We ran r2SCAN meta-GGA on Hf2Pt2N in P-3m1 and found that its volume of the unit cell (5 atoms) is 79.20 Å³ and its volume per atom is 15.84 Å³.